Simulation summary

Sr2BiSnO6 (P21/c)
functional: r2SCAN
cell volume V: 289.0 Å³
number of formula units Z: 2

Nd2Ge2O7 (Fd-3m, #227)
functional: r2SCAN
cell volume V: 1050 Å³
number of formula units Z: 8

YZrP2 (P4/mmm, #123)
functional: MACE-MPA-0 (machine-learned potential)
cell volume V (Z = 1): 81.48 Å³

Au3PS4 (P-43m, #215)
functional: BLYP
cell volume V (Z = 1): 192.2 Å³

orthorhombic NiGe (Pnma)
functional: PBEsol
cell volume V (8 atoms): 104.8 Å³
volume per atom: 13.10 Å³

BaSiCl6 (Fm-3m)
functional: PBEsol
cell volume V (Z = 4): 1126 Å³

NaYCu2O4 (P4/mmm, #123)
functional: r2SCAN
cell volume V: 92.00 Å³
number of formula units Z: 1

SnSiGe2 (R3m, #160)
functional: MACE-MPA-0 (machine-learned potential)
cell volume V (hexagonal axes): 303.1 Å³
number of formula units Z: 3

CsPbBr3 (I4/mcm, #140)
functional: r2SCAN-L
cell volume V (Z = 4): 806.3 Å³

IrPdNi2Si4 (Pm)
functional: PBE
cell volume V: 108.6 Å³
number of atoms in the cell: 8
volume per atom: 13.58 Å³

Zr3N4 (C2/c, #15)
functional: r2SCAN
cell volume V (Z = 4): 380.8 Å³
volume per atom: 13.60 Å³

IrIn2 (Fm-3m, #225)
functional: PET-OMAD-S (machine-learned potential)
cell volume V: 254.3 Å³
number of formula units Z: 4